1. YScTa2O8 (space group P2, monoclinic): DFT-LDA unit cell volume (Z = 1) 137.5 Å³, volume per atom 11.46 Å³
2. Ga2TeSe (space group P3m1, trigonal): PBE+D3(BJ) unit cell volume 216.5 Å³, number of atoms in the cell 8
3. Pb2ZnS2Te (space group I4mm, tetragonal): GGA-PBE unit cell volume (Z = 2) 348.6 Å³, volume per atom 29.05 Å³
4. PdAg2Se (space group Cmcm, orthorhombic): PET-OMAD-S (machine-learned potential) unit cell volume (16 atoms) 281.9 Å³
5. lanthanum cobaltite (space group P-1, triclinic): r2SCAN+U unit cell volume (Z = 4) 229.2 Å³
6. RuWN (space group Imma): r2SCAN+SOC unit cell volume 140.4 Å³, number of atoms in the cell 12
7. TlCoSbCl6 (space group P312, trigonal): r2SCAN+U+rVV10 unit cell volume 262.3 Å³, number of formula units Z 1
8. NaSi6N4 (space group Cc, monoclinic): r2SCAN meta-GGA unit cell volume 1194 Å³, number of formula units Z 8
9. CoFeF6 (space group P4/mmm, tetragonal): r2SCAN+U unit cell volume 112.1 Å³, number of atoms in the cell 8, volume per atom 14.01 Å³
10. WOS (space group P-6m2): optB88-vdW unit cell volume (6 atoms) 88.54 Å³
11. ZrTi3Sb2 (space group Pmc21): r2SCAN meta-GGA unit cell volume 233.6 Å³, number of formula units Z 2
12. NaLiPt2Zn4 (space group P4/mmm, tetragonal): r2SCAN meta-GGA unit cell volume 116.3 Å³, number of formula units Z 1, volume per atom 14.54 Å³